Crystal  Space group  Functional  Result
Ag2BiTeO6  R-3  r2SCAN meta-GGA  states at Fermi level with spin-orbit coupling 0.46 per eV per atom
Zr₂Fe₃Sn  P6₃/mmc  r2SCAN meta-GGA  states at Fermi level with spin-orbit coupling 0.50 per eV per atom
Zr2AsTe2  R-3m  r²SCAN+rVV10  states at Fermi level with spin-orbit coupling 0.35 per eV per atom
LiCaPb  P6̄m2  r2SCAN meta-GGA  states at Fermi level with spin-orbit coupling 0.31 per eV per atom
Ca₂Pd₂Au₁₅  R3̄m  r2SCAN meta-GGA  states at Fermi level with spin-orbit coupling 0.30 per eV per atom
PdAgAu₆  Amm2  r2SCAN meta-GGA  states at Fermi level with spin-orbit coupling 0.32 per eV per atom
PaPt₂Zn  R3̄m  r2SCAN meta-GGA  states at Fermi level with spin-orbit coupling 0.91 per eV per atom
NiRh₂Ir₂  Immm  r2SCAN meta-GGA  states at Fermi level with spin-orbit coupling 1.09 per eV per atom; cohesive energy with spin-orbit coupling 5.58 eV/atom
Hf3Zr3Pt4  Pm  r2SCAN meta-GGA  states at Fermi level with spin-orbit coupling 0.93 per eV per atom; cohesive energy with spin-orbit coupling 6.44 eV/atom
Zr₃PtCu₂Al₃  P6̄2m  r2SCAN meta-GGA  states at Fermi level with spin-orbit coupling 0.42 per eV per atom; cohesive energy with spin-orbit coupling 5.21 eV/atom
Ca₂AuGa₃  Fmmm  r2SCAN meta-GGA  states at Fermi level with spin-orbit coupling 0.41 per eV per atom
VPdPt₁₄  P4/mmm  r2SCAN meta-GGA  states at Fermi level with spin-orbit coupling 1.29 per eV per atom
CrTa6C3S6  C2/m  r2SCAN meta-GGA  states at Fermi level with spin-orbit coupling 0.25 per eV per atom; cohesive energy with spin-orbit coupling 6.60 eV/atom
HfRh₅Al₄  P4/mmm  r2SCAN meta-GGA  states at Fermi level with spin-orbit coupling 0.24 per eV per atom; cohesive energy with spin-orbit coupling 5.77 eV/atom
Ta₂NbIr₃  Imma  r2SCAN meta-GGA  states at Fermi level with spin-orbit coupling 0.66 per eV per atom; cohesive energy with spin-orbit coupling 7.40 eV/atom
Rb₂TlPuSe₄  P2/m  r²SCAN+rVV10  states at Fermi level with spin-orbit coupling 0.53 per eV per atom